First-principles data

| Crystal | Space group | Method | Remark | Result |
|---|---|---|---|---|
| cubic AgTl₂AlF₆ | Fm-3m | SevenNet-l3i5 (machine-learned potential) | - | volume of the conventional unit cell 643.0 Å³; number of formula units Z 4 |
| tetragonal VGaAl₂ | I4/mmm | r2SCAN | - | conventional cell volume 115.3 Å³; number of formula units Z 2 |
| Mg3RuO5 | Cmme | r2SCAN+U | - | cell volume 1519 Å³; number of atoms in the cell 144 |
| tetragonal BaScSn | P4/nmm | mBEEF | - | conventional cell volume 205.7 Å³; number of formula units Z 2 |
| cubic Fr₂KYBr₆ | Fm-3m | r2SCAN+SOC | - | conventional cell volume 1642 Å³; number of atoms in the cell 40 |
| orthorhombic Fe₆CoNi₃ | Amm2 | EAM (force field) | - | unit cell volume 228.6 Å³; number of formula units Z 2 |
| monoclinic La₂NbO₅ | P2₁/c | r2SCAN | - | unit cell volume 437.1 Å³; number of formula units Z 4 |
| rhombohedral InSbSnS | R3m | r2SCAN | - | unit cell volume (hexagonal axes, Z = 3) 370.7 Å³ |
| In6GaP2Sb5 | R3m | r2SCAN | - | unit cell volume (hexagonal axes, Z = 3) 1328 Å³ |
| Os3Ge | Pm-3m | PBEsol | - | unit cell volume (4 atoms) 56.75 Å³ |
| tetragonal Co₂NiAl₄ | I4/mmm | r2SCAN | - | conventional cell volume (14 atoms) 181.6 Å³ |
| orthorhombic AuInSTe | I2₁2₁2₁ | rev-vdW-DF2 | - | unit cell volume 463.5 Å³; number of atoms in the cell 16 |
| trigonal Ag₂ZrF₆ | P-31m | HSE06 | - | volume of the conventional unit cell 147.7 Å³; number of formula units Z 1; volume per atom 16.41 Å³ |
| monoclinic In₅Ga₃P₄As₄ | Cm | SevenNet-0 (machine-learned potential) | - | cell volume 817.2 Å³; number of formula units Z 2 |
| tetragonal Al₂GeS | I-42d | HSE06 | - | volume of the conventional unit cell 351.2 Å³; number of atoms in the cell 16; volume per atom 21.95 Å³ |
| hexagonal Pd₃InSn₂ | P6₃/mmc | r2SCAN | - | unit-cell volume (Z = 2) 246.2 Å³ |
| rhombohedral Zn₂Cd₃S₃Se₂ | R3m | LDA | - | cell volume (hexagonal axes, 30 atoms) 701.7 Å³ |
| hexagonal IrBC | P6₃mc | PBE | doubtful | unit cell volume (Z = 2) 77.08 Å³ |
| MgZr | Pbcm | r2SCAN | - | conventional cell volume (Z = 8) 369.8 Å³ |
| ScTa6Nb2 | Immm | HSE06 | - | volume of the unit cell (Z = 2) 335.0 Å³ |
| triclinic Ba₂Pd₂SeS₃ | P-1 | MACE-MPA-0+D3(BJ) (machine-learned potential) | - | unit-cell volume 405.5 Å³; number of atoms in the cell 16; volume per atom 25.34 Å³ |
| Al6N2P3As | P3m1 | PBEsol | - | cell volume (12 atoms) 206.7 Å³ |
| cubic Fe₇GaN₈ | F-43m | r2SCAN | - | conventional cell volume (64 atoms) 709.1 Å³ |
| orthorhombic Ba₄SrPbN₂Bi₂ | Cmmm | SOGGA | - | cell volume V (Z = 2) 607.2 Å³ |
| Ru3AgCu4 | Cm | PBEsol | - | cell volume (16 atoms) 207.7 Å³; volume per atom 12.98 Å³ |
| CaAs2 | P21/m | PET-OMAD-S (machine-learned potential) | - | unit cell volume 131.3 Å³; number of formula units Z 2; volume per atom 21.89 Å³ |
| orthorhombic Co₂GaF₇ | C222₁ | r2SCAN+U | - | volume of the conventional unit cell 456.4 Å³; number of formula units Z 4 |
| HgAt | I4/mmm | r2SCAN+rVV10 | - | unit-cell volume 295.0 Å³; number of atoms in the cell 8; volume per atom 36.87 Å³ |
| cubic Li₆Mg₆GaAlP₈ | F-43m | r2SCANh | - | cell volume V (88 atoms) 1634 Å³ |
| tetragonal GaAlPBi | P-4m2 | PBEsol | - | conventional cell volume (8 atoms) 203.7 Å³ |
| TiMo3 | Immm | HSE06 | - | unit cell volume 245.9 Å³; number of formula units Z 4 |
| monoclinic GaAl₂N₂P | P2₁ | PBE | - | unit cell volume 163.8 Å³; number of atoms in the cell 12 |